DFT results

Q: What does r²SCAN give for ordered Hf0.25Ti0.75C (Pm-3m)?
A: The specific heat (300 K) is 0.392 J g⁻¹ K⁻¹ and the electronic heat capacity is 0.2 J/(mol K).

Q: What does r²SCAN give for Al3Pd4La2Ge (P-4m2)?
A: The hull distance is 52 meV atom⁻¹, the cohesive energy is 4.78 eV atom⁻¹, the Fermi-level density of states is 0.61 per eV per atom, the Sommerfeld parameter γ from the bare DOS at EF is 14.3 mJ/(mol K²) and the density ρ is 7.24 g/cm^3.

Q: What does PBEsol+DMFT give for GaCoNiV (F-43m) (at the lattice parameters of VIrCoGa)?
A: The electronic specific heat coefficient Cel/T is 34.544 mJ/(mol K²).

Q: What does PBEsol+DMFT give for MnW4 (I4/m)?
A: The electronic specific heat coefficient Cel/T is 26.250 mJ/(mol K²).